Crystal, Space group, Case, Functional, Remark, Result, observed
CoGeF₆, "R3̄, rhombohedral", at 600 K, r2SCAN+U, -, frequency below which heat is carried in 100 nm grains (50%) 69 cm-1; frequency below which heat is carried in 100 nm grains (90%) 216 cm-1, -
α-Bi2O3, P21/c, -, DD-RSH-CAM with spin-orbit coupling, -, calculated band gap 3.61 eV, "band gap = 2.8 eV (α, monoclinic)"
ZrTi₄Mn, "P1̄, triclinic", -, r2SCAN meta-GGA, -, density of states within about 0.4 eV of the Fermi level 0.881 states/eV per atom, -
ScHfPd₂, "Fm3̄m, cubic", -, r2SCAN meta-GGA, -, states at the Fermi level 0.84 per eV per atom, -
Co₂Pt₃(110) surface, "I4/mmm, tetragonal", 7.6 Å film, r2SCAN meta-GGA, -, work function 5.17 eV, -
TbAl₂Si₂, "P3̄m1, trigonal", -, r2SCAN meta-GGA, -, electron phonon coupling lambda 0.29; three lowest branches share of lambda 36 %; superconducting temperature without 4f moments 0.00 K; superconducting temperature anisotropic without 4f moments 0.00 K; Sommerfeld coefficient with phonon enhancement 4.7 mJ/(K² mol of formula units); states of both spins at Fermi level 0.31 per eV per atom, -
"amorphous Mo–B–P (54 at.% Mo, 40 at.% B and 6 at.% P)", -, -, r2SCAN meta-GGA, a learned potential made the glass, harmonic heat capacity (100 K) 0.157 J/(g K); harmonic heat capacity (150 K) 0.228 J/(g K); harmonic heat capacity (200 K) 0.277 J/(g K); harmonic heat capacity (250 K) 0.312 J/(g K); harmonic heat capacity (300 K) 0.338 J/(g K); harmonic heat capacity (400 K) 0.370 J/(g K), -
BaCuV₂O₇, "Pnma, orthorhombic", "Vac_V⁰, site 4c at 0.39 0.25 0.86, V-rich", r2SCAN meta-GGA, -, unrelaxed formation energy 15.84 eV; change of net moment -1 μB, -
MgBe₂Zn₂S₅, "R3m, rhombohedral", -, SevenNet-l3i5 (machine-learned potential), -, elastic constant C44 23.37 GPa; Poisson's ratio (Hill average) 0.325; longitudinal speed of sound in a polycrystal 6.233 km/s; transverse speed of sound in a polycrystal 3.172 km/s; elastic Debye temperature 401.0 K, -
Ba₂Au₆Ge, "P3̄m1, trigonal", -, r2SCAN meta-GGA, -, unscreened plasma energy of free electrons 4.29 eV; least unscreened plasma energy over polarisations 3.81 eV; lowest plasmon 10.50 eV; plasmonic quality −ε1/ε2 at 633 nm 0.31; sunlight absorbed by an opaque piece 39 %; daylight through a 10 nm film 29 %, -
YPd2In3, Immm, -, r2SCAN meta-GGA, -, field gradient Vzz (Y) 7.41 ×10²¹ V/m²; field gradient's asymmetry (Y) 0.13, -
Pr₂Ta₂O₇Cl₂, "C2/m, monoclinic", -, r2SCAN meta-GGA, 4f levels left out, energy above hull 0.0 meV/atom; density 7.08 g/cm³; formation energy with spin-orbit coupling -3.250 eV/atom, -